{"compound": "SrGd₇Sc₈HO₁₅", "space_group": "Cm", "method": "HSE06", "unit cell volume [Å³]": 1128, "number of formula units Z": 2}
{"compound": "Mo₃Se₂S₂", "space_group": "C2/m", "method": "PBEsol", "unit cell volume (14 atoms) [Å³]": 237.3, "volume per atom [Å³]": 16.95}
{"compound": "α-silver metavanadate", "method": "r2SCAN", "unit cell volume (Z = 8) [Å³]": 576.8}
{"compound": "CeLaTe₆", "space_group": "Amm2", "method": "PBE+D3(BJ)", "unit cell volume [Å³]": 484.2, "number of atoms in the cell": 16, "volume per atom [Å³]": 30.27}
{"compound": "Mg4TeSe3", "space_group": "P-43m", "method": "PBEsol+D3", "cell volume V [Å³]": 220.7, "number of formula units Z": 1, "volume per atom [Å³]": 27.59}
{"compound": "Al2S3", "space_group": "C2/m", "method": "r2SCAN", "cell volume V [Å³]": 360.0, "number of formula units Z": 4, "volume per atom [Å³]": 18.00}
{"compound": "SrIr2As2", "space_group": "I4/mmm", "method": "r2SCAN", "unit cell volume [Å³]": 201.4, "number of atoms in the cell": 10}
{"compound": "ZnBe₄Te₅", "space_group": "I4̄", "method": "r²SCAN+rVV10", "cell volume V (20 atoms) [Å³]": 468.8}
{"compound": "TaMo2", "space_group": "P-3m1", "method": "EAM (force field)", "conventional cell volume [Å³]": 48.87, "number of atoms in the cell": 3}
{"compound": "Li2Sr2MnN4", "space_group": "Cc", "method": "r2SCAN", "volume of the conventional unit cell (36 atoms) [Å³]": 509.0}
{"compound": "NiTe₂O₆F₂", "space_group": "P3̄", "method": "rev-vdW-DF2", "volume of the unit cell [Å³]": 145.6, "number of atoms in the cell": 11}
{"compound": "LiBa₂AuP₂", "space_group": "P6̄m2", "method": "r²SCAN+rVV10", "conventional cell volume [Å³]": 151.5, "number of formula units Z": 1}
{"compound": "Ir₂ZnIn", "space_group": "P4/mmm", "method": "r2SCAN", "volume of the unit cell [Å³]": 60.40, "number of formula units Z": 1}
{"compound": "ZrAuSn", "space_group": "P6̄m2", "method": "PET-OMAD-S (machine-learned potential)", "unit cell volume [Å³]": 120.8, "number of atoms in the cell": 6, "volume per atom [Å³]": 20.13}
{"compound": "Zr₃TiN₄", "space_group": "I4/mmm", "method": "PBEsol", "unit-cell volume [Å³]": 180.1, "number of formula units Z": 2, "volume per atom [Å³]": 11.25}
{"compound": "Ru₂Al₃", "space_group": "I4/mmm", "method": "PBEsol", "unit cell volume [Å³]": 134.7, "number of atoms in the cell": 10}